First-principles data

r2SCAN+rVV10 shifted to the HSE06 gap gives ReI3 (space group P21/m) a computed onset above band gap of 0.07 eV, an onset of direct absorption at 10 per μm of 1.64 eV, a direct absorption at 589 nm of 19 per μm and an efficiency of an ideal solar cell 0.5 μm thick by direct absorption of 31.4 %.
r2SCAN shifted to the HSE06 gap gives CuPS3 (space group C2/m) a computed onset above band gap of 0.64 eV, an onset of direct absorption at 10 per μm of 2.75 eV, a direct absorption at 589 nm of 0.00 per μm and an efficiency of an ideal solar cell 0.5 μm thick by direct absorption of 10.7 %.
r2SCAN+rVV10 shifted to the HSE06 gap predicts that C2H6ClCuN7 (space group P21/c) has a computed onset above band gap of 0.06 eV, an onset of direct absorption at 10 per μm of 3.37 eV, a direct absorption at 589 nm of 0.00 per μm and an efficiency of an ideal solar cell 0.5 μm thick by direct absorption of 4.7 %.
r2SCAN+rVV10 shifted to the HSE06 gap gives Ca3AsBr2Cl (space group P4/mmm) a computed onset above band gap of 0.02 eV, an onset of direct absorption at 10 per μm of 2.96 eV, a direct absorption at 589 nm of 0.00 per μm and an efficiency of an ideal solar cell 0.5 μm thick by direct absorption of 11.8 %.